Calculated properties

[r2SCAN] filled skutterudite SmFe4P12: unit cell volume (34 atoms) = 469.9 Å³
[r²SCAN+rVV10] Au12S3Br4 (Fmm2): unit cell volume (76 atoms) = 1851 Å³
[MS2] L12 Ni3Mn (No. 221): unit cell volume (4 atoms) = 44.03 Å³
[PBE] Mo2NbCN2 (No. 156): volume of the conventional unit cell (Z = 1) = 63.30 Å³, volume per atom = 10.55 Å³
[r²SCAN+rVV10] NaSnP (P3m1): unit cell volume (3 atoms) = 75.99 Å³, volume per atom = 25.33 Å³
[PBEsol] Nb2CuCS2 (No. 156): unit cell volume = 85.58 Å³, number of atoms in the cell = 6, volume per atom = 14.26 Å³
[r²SCAN+U+rVV10] MnAs2O6 (No. 162): cell volume V = 93.42 Å³, number of formula units Z = 1, volume per atom = 10.38 Å³
[PBEsol] PdPb3 (Pmmn): conventional cell volume (8 atoms) = 206.2 Å³